With r2SCAN+U and HSE06, we obtain for Ba4FeO10Ti2 [Cmce, orthorhombic] a highest polar longitudinal frequency of 803 cm-1.
With r2SCAN+U and HSE06, we obtain for CoCuF6Sr [C2, monoclinic] a highest polar longitudinal frequency of 524 cm-1.
Calculations on F5OV3 [C2/m, monoclinic] with PBEsol+U yield a highest polar longitudinal frequency of 564 cm-1.
Calculations on Ca2MoO6Sc [P2_1/c, monoclinic] with r2SCAN+U and HSE06 yield a highest polar longitudinal frequency of 777 cm-1.
Calculations on InSbSe3 [Pnma, orthorhombic] with r2SCAN and r2SCAN+rVV10 yield a highest polar longitudinal frequency of 223 cm-1.
With r2SCAN, we obtain for CuLiO [I4/mmm, tetragonal] a highest polar longitudinal frequency of 654 cm-1.
Calculations on GaO6SbZn2 [R3, rhombohedral] with r2SCAN yield a highest polar longitudinal frequency of 725 cm-1.
Calculations on huntite-type holmium aluminum borate with r2SCAN yield a highest polar longitudinal frequency of 1468 cm-1.
With PBEsol+U, we obtain for La2MgIrO6 [R-3] a highest polar longitudinal frequency of 690 cm-1.
With r2SCAN and r2SCAN+rVV10, we obtain for boron nitride [P-6m2, hexagonal] a highest polar longitudinal frequency of 1622 cm-1. In experiments on BN (cubic, F-43m), the zone-centre LO phonon is 1304 cm⁻¹ (polycrystal, 300 K, Raman).
With r2SCAN+U and HSE06, we obtain for Dy2Mo2O7 [I41/a] a highest polar longitudinal frequency of 684 cm-1.
Calculations on potassium dawsonite (KAl(CO3)(OH)2) with r2SCAN yield a highest polar longitudinal frequency of 3606 cm-1.
Calculations on orthorhombic silicon disulfide [Ibam, orthorhombic] with r2SCAN and r2SCAN+rVV10 yield a highest polar longitudinal frequency of 605 cm-1.
Calculations on C6CoCs2KN6 [P2_1/c, monoclinic] with r2SCAN yield a highest polar longitudinal frequency of 2178 cm-1.
With r2SCAN, we obtain for O4S3Y4 [Amm2, orthorhombic] a highest polar longitudinal frequency of 572 cm-1.
With PBEsol+U, we obtain for Ag3F8Fe [P1, triclinic] a highest polar longitudinal frequency of 543 cm-1.
With r2SCAN, we obtain for monoclinic lutetia [C2/m, monoclinic] a highest polar longitudinal frequency of 643 cm-1.
Calculations on gallium tantalate [C2/m, monoclinic] with r2SCAN yield a highest polar longitudinal frequency of 1029 cm-1.
Calculations on O7RuY3 [Amm2, orthorhombic] with r2SCAN and HSE06 yield a highest polar longitudinal frequency of 816 cm-1.
Calculations on BiRhTe [P213] with r2SCAN yield a highest polar longitudinal frequency of 209 cm-1.
With r2SCAN, we obtain for AgHfInS4 [Imma, orthorhombic] a highest polar longitudinal frequency of 348 cm-1.
With r2SCAN, we obtain for α-terbium sesquisulfide a highest polar longitudinal frequency of 347 cm-1.
With r2SCAN+U and HSE06, we obtain for Sm2NiMnO6 [P21/c] a highest polar longitudinal frequency of 689 cm-1.
Calculations on P2S6Si [R3, rhombohedral] with r2SCAN and r2SCAN+rVV10 yield a highest polar longitudinal frequency of 582 cm-1.